First-principles data

(110)-oriented tetragonal MgZn3S4 surface (#121), top layer MgZnS2, then Zn2S2, from the bulk band edges by r2SCAN → VBM depth below vacuum 6.25 eV
LiBaDyTe3 (Cmcm) by HSE06 (remark: 4f levels left out) → theoretical smallest direct gap 1.72 eV, theoretical electronic band gap E_g with SOC included 1.25 eV, theoretical SOC-corrected minimum direct gap 1.58 eV
monoclinic mercury(II) hydroxide nitrate (Hg(NO3)(OH)) (#14), electron carriers by r2SCAN + SOC → Seebeck coefficient at 300 K and a carrier concentration of 1e+18 cm⁻³ -444 μV/K, Seebeck coefficient at 300 K and a carrier concentration of 1e+19 cm⁻³ -250 μV/K, Seebeck coefficient at 300 K and a carrier concentration of 1e+20 cm⁻³ -90 μV/K, Seebeck coefficient at 300 K and a carrier concentration of 1e+21 cm⁻³ -23 μV/K
orthorhombic TaNi2Cu (#59) by r2SCAN → average interband dielectric loss factor ε″ over the 800–2500 nm band 27
tetragonal Ta4Ir (#87), 193Ir Mössbauer spectroscopy by r2SCAN → Ir isomer shift relative to Ir metal 1.30 mm/s
W2AlSi (P4mm) by r2SCAN → ε″ (interband, 0.5 eV) 7.0, ε″ (interband, 0.75 eV) 9.2, ε″ (interband, 1 eV) 15, ε″ (interband, 1.25 eV) 17, ε″ (interband, 1.5 eV) 15, ε″ (interband, 2 eV) 21
monoclinic La6Sb2Te3S (#12) by r2SCAN+rVV10 → La 5d orbital occupancy per atom 2.1, centre of gravity of the occupied La 5d states with respect to the Fermi energy -2.94 eV, La 4f orbital occupancy per atom 0.2, centre of gravity of the occupied La 4f states with respect to the Fermi energy -2.11 eV, Sb 5s orbital occupancy per atom 1.5, centre of gravity of the occupied Sb 5s states with respect to the Fermi energy -9.32 eV
Cu4Ge3SiO12 (Pmm2) by r2SCAN+rVV10 and HSE06 (remark: signs depend on the cell's orientation) → piezoelectric strain coefficient d15 -1.0 pC/N, piezoelectric strain coefficient d24 0.5 pC/N, piezoelectric strain coefficient d31 0.0 pC/N, piezoelectric strain coefficient d32 -0.2 pC/N, piezoelectric strain coefficient d33 0.0 pC/N